Simulation summary

Q: What does r2SCAN meta-GGA give for the lanthanum mercury oxide La2Hg3O6 [R-3c, #167]?
A: The compression modulus is 63 GPa.

Q: What does r2SCAN meta-GGA give for the Ni-Cu compound Ni3Cu [P63/mmc, #194]?
A: The compression modulus is 205 GPa.

Task: estimate the r2SCAN meta-GGA result for the Mg-Cr-Rh compound MgCrRh2 [P4/mmm, #123].
Answer: compression modulus 155 GPa

Q: What does r2SCAN+rVV10 give for the copper molybdenum telluride Cu3MoTe4 [P-43m, #215]?
A: The compression modulus is 31 GPa.

Task: estimate the r2SCAN meta-GGA result for the lanthanum copper silver silicide La2CuAgSi2 [P-6m2, #187].
Answer: compression modulus 83 GPa

Task: estimate the r2SCAN meta-GGA result for the V-Pt compound V2Pt3 [Cmcm, #63] (keeping the V2Ni3 lattice).
Answer: compression modulus 661 GPa

Q: What does r2SCAN meta-GGA give for LuCu4Al8 [I4/mmm]?
A: The compression modulus is 116 GPa.

Task: estimate the r2SCAN+rVV10 result for C5H9N3S [P-1, #2].
Answer: compression modulus 14 GPa

Q: What does r2SCAN meta-GGA give for Ag2PSe4 [Cmcm]?
A: The compression modulus is 34 GPa.

Task: estimate the DFT (PBEsol) result for the magnesium zinc carbide MgZnC [F-43m, #216] ((1,1) superlattice).
Answer: compression modulus 120 GPa

Q: What does r2SCAN+rVV10 give for the Ba-Pd-Sn compound Ba2Pd2Sn [Immm, #71]?
A: The compression modulus is 53 GPa.

Q: What does DFT (PBEsol) give for C14 Zn2Ti [P63/mmc, #194]?
A: The compression modulus is 122 GPa.